DFT-r2SCAN predicts that largely disordered Ti3Ni on a-HfO2 (remark: a learned potential made the glass; this method failed its lab check) has an effective work function (EWF) of 3.564 eV.

DFT-r2SCAN gives Mo3Al on amorphous ZrO2 (remark: a learned potential made the glass; this method failed a lab check: effective work function on HfO₂) an effective work function (EWF) of 3.938 eV.

DFT-r2SCAN predicts that CrMo on a-HfO2 (remark: a learned potential made the glass; this method failed a lab check: effective work function on HfO₂) has an effective work function (EWF) of 3.87 eV.

DFT-r2SCAN predicts that largely disordered Au3Cr on amorphous Al2O3 with 7 O/nm² between them (remark: a learned potential made the glass; this method failed its lab check) has an effective work function (EWF) of 6.113 eV.

DFT-r2SCAN predicts that Co3Ta on a-HfO2 (remark: a learned potential made the glass; this method failed a lab check: effective work function on HfO₂) has an effective work function (EWF) of 4.028 eV.

DFT-r2SCAN predicts that crystalline TiWN2 on a-HfSiO4, with 2 interfacial O atoms per nm² (remark: a learned potential made the glass; this method failed its lab check) has an effective work function (EWF) of 4.653 eV.

DFT-r2SCAN predicts that crystalline WZrC2 on a-Al2O3 (remark: a learned potential made the glass; this method failed its lab check) has an effective work function (EWF) of 3.918 eV.

DFT-r2SCAN gives Tl3Co on a-Al2O3 (remark: a learned potential made the glass; this method failed a lab check: effective work function on HfO₂) an effective work function (EWF) of 3.848 eV.

DFT-r2SCAN predicts that crystalline AlTa on a-Al2O3, with 4.5 interfacial O atoms per nm² (remark: a learned potential made the glass; this method failed its lab check) has an effective work function (EWF) of 3.694 eV.

DFT-r2SCAN predicts that crystalline Ir3Zr on a-ZrO2, with 2 interfacial O atoms per nm² (remark: a learned potential made the glass; this method failed its lab check) has an effective work function (EWF) of 4.438 eV.

DFT-r2SCAN gives crystalline IrPt on a-ZrO2, with 4.5 interfacial O atoms per nm² (remark: a learned potential made the glass; this method failed its lab check) an effective work function (EWF) of 5.653 eV.

DFT-r2SCAN gives Ir3Hf on a-ZrO2 (remark: a learned potential made the glass; this method failed a lab check: effective work function on HfO₂) an effective work function (EWF) of 4.44 eV.